Calculated properties

When zinc cadmium mercury oxide (Zn$_3$CdHg$_2$O$_6$) (#8) is calculated with r²SCAN, the unit cell volume is 308.0 Å³ and the number of formula units Z is 2.
When Ac$_5$Sn$_4$ intermetallic (#64) is calculated with r²SCAN, the unit cell volume is 1361 Å³ and the number of formula units Z is 4.
When Nb$_2$AsP (#44) is calculated with SevenNet-l3i5 (machine-learned potential), the unit cell volume is 136.9 Å³ and the number of formula units Z is 2.
We ran PET-OMAD-S (machine-learned potential) on hcp Mg (P63/mmc) and found that its unit cell volume is 44.82 Å³ and its number of atoms in the cell is 2.